r²SCAN gives Cs4ZnGa2SnTe8 (Cc) a calculated density of 4.72 g/cm^3, an energy above the lowest-energy combination of other phases of -2 meV atom⁻¹ and an E_coh of 2.82 eV atom⁻¹.
r²SCAN gives barium zinc gallium germanide (Ba2Zn3Ga4Ge) (P-4m2) a calculated density of 6.21 g/cm^3.